DFT results

Compound & Symmetry & Theory & Remark & Total spin moment per formula unit [μB] \\
\hline
Y2NiO4 & I4/mmm & HISS & - & 0.00 \\
CaBi$_{2}$O$_{4}$ & C2/m, monoclinic & r²SCAN+rVV10 & - & 0.00 \\
CaNdAlO$_{4}$ & P4/nmm, tetragonal & r²SCAN+rVV10 & 4f moments left out & 0.00 \\
SrMg$_{2}$NiF$_{8}$ & Cmmm, orthorhombic & r²SCAN+U & - & 0.00 \\
Cs3AgS2 & R-3c & r²SCAN+rVV10 & - & 0.00 \\
HfTi$_{2}$N$_{2}$ & Cmmm, orthorhombic & r²SCAN & - & 0.00 \\
CaAu(SeO$_{3}$)$_{2}$ & C2/c, monoclinic & r²SCAN & - & 0.00 \\
Bi4As3S & Pm & r²SCAN+rVV10 & - & 0.00 \\
NiTa$_{2}$Se$_{4}$ & P$\bar{3}$m1, trigonal & r²SCAN+rVV10 & - & 0.00 \\
TlCuTe & Pnma, orthorhombic & r²SCAN & - & 0.00 \\
NiCoSe$_{4}$ & P2$_{1}$/c, monoclinic & r²SCAN & - & 1.00 \\
K2Te & Fm-3m & r²SCAN & - & 0.00 \\
NiTi$_{2}$NbN$_{4}$ & Cm, monoclinic & r²SCAN & - & 0.95 \\
La$_{2}$UN$_{2}$ & P$\bar{3}$m1, trigonal & HSE06 & - & 0.11 \\
CrVMoO$_{7}$ & P$\bar{1}$, triclinic & r²SCAN+U & - & 0.00 \\
MgGaF$_{3}$ & R3m, rhombohedral & r²SCAN & - & 0.00 \\
K$_{2}$Li$_{2}$SrBi$_{2}$ & R$\bar{3}$m, rhombohedral & HSE06+D3 & - & 0.00 \\
Mn5ZnGa2 & I4/mmm & PBEsol & doubtful; other calculations of this phase find no net moment & 6.50 \\
Mn₃AuN & P4̄m2 & LDA & - & 0.00 \\
sodium aluminum iodide & I$\bar{4}$, tetragonal & r²SCAN+rVV10 & - & 0.00 \\
Hf2Fe6B & Fm-3m & vdW-DF2 & another spin order may be lower & 4.93 \\
Ti2MnCu & P4/mmm & r²SCAN & - & 0.00 \\
Sn2VBr6 & P21/c & r²SCAN+U+rVV10 & - & 3.00 \\
KNi4O5F & Cmmm & r²SCAN & another spin order may be lower & 4.93 \\